First-principles data

Compound; Symmetry; Method; Remark; Result
Ni3ErSi; I4mm, tetragonal; r2SCAN; 4f moments left out; magnetic moment 0.00 μB/formula unit
CrVN2; P-6m2; PBE; -; net moment per formula unit 0.00 μB
KSbF5; P1, triclinic; r²SCAN+rVV10; -; net magnetic moment 0.00 μB/formula unit
NiAgF4; Cmmm, orthorhombic; r2SCAN; -; magnetic moment 1.00 μB per formula unit
MnFe5O8; F-43m, cubic; PBE; another spin order may be lower; net magnetic moment 9.00 μB/formula unit
VF4; P2_1/c, monoclinic; r2SCAN; -; magnetic moment 0.00 μB per formula unit
AgHgBr3; Cmc21; optB86b-vdW; -; magnetic moment 0.00 μB/formula unit
InGeTe; R-3m, rhombohedral; HSE06; -; magnetic moment 0.00 μB per formula unit
Hf9HgSn2; P63/mmc; r2SCAN; -; total magnetic moment per formula unit 0.00 μB
BiRhMn; F-43m, cubic; r2SCAN; other calculations of this phase find no net moment; total magnetic moment 3.82 μB per formula unit
berthierite (FeSb2S4); Pnma, orthorhombic; MS2; -; net moment m per formula unit 0.00 μ_B
Hf2Mo2TiO10; R3m; r2SCAN; another spin order may be lower; magnetic moment 4.00 μB per formula unit
Pb4LiRb3; Cmcm, orthorhombic; r2SCAN; -; total spin moment 0.00 μB/formula unit
FePt; I41/amd; r2SCAN; -; magnetic moment per formula unit 3.6 μB
Ba3MnN3; P63/m; r²SCAN+SOC; other calculations of this phase find no net moment; magnetic moment 1.03 μB per formula unit
TaAl3O7; P-1, triclinic; r2SCAN; -; total magnetic moment per formula unit 0.00 μB
MgCs2S3; Cc, monoclinic; r²SCAN+rVV10; -; total spin moment 0.00 μB per formula unit
Cr2Ni2BaO8; P1, triclinic; r2SCAN; another spin order may be lower; net magnetic moment 6.01 μB/formula unit
InY4N5; R-3m, rhombohedral; r2SCAN; -; net magnetic moment 0.00 μB/formula unit
LaSrAsTe; P4/mmm, tetragonal; r²SCAN+rVV10; -; magnetic moment 0.00 μB/formula unit
MgCu2SiTe4; I-42m, tetragonal; r2SCAN; -; magnetic moment 0.00 μB per formula unit
CrPdBr6; C2/m, monoclinic; r²SCAN+U+rVV10; -; magnetic moment 0.00 μB per formula unit
Ir2Sc3; P-3m1, trigonal; r2SCAN; -; total spin moment 0.00 μB per formula unit
CuCoV2Sc2; P4/mmm, tetragonal; PBE; another spin order may be lower; net moment 0.78 μB/formula unit
KBa3Bi4O12; Im-3m; r2SCAN; -; magnetic moment 0.00 μB/formula unit
K2Li2Ge; P-3m1; r2SCAN; -; magnetic moment 0.00 μB per formula unit
AuMo2Ti; P4/nmm, tetragonal; r2SCAN; -; total spin moment per formula unit 0.00 μB
Ta7Se2S; Cm, monoclinic; r2SCAN; -; net moment m per formula unit 0.00 μ_B
HfO2; P-3m1; r²SCAN+rVV10; -; magnetic moment 0.00 μB/formula unit
SiAs4Te7; P-3m1, trigonal; r²SCAN+rVV10; -; magnetic moment 0.00 μB/formula unit
Pt6Ni2Nb; C2/m, monoclinic; r2SCAN; -; net magnetic moment 0.00 μB per formula unit
TlZr2C MAX phase; -; r2SCAN; -; net moment per formula unit 0.00 μB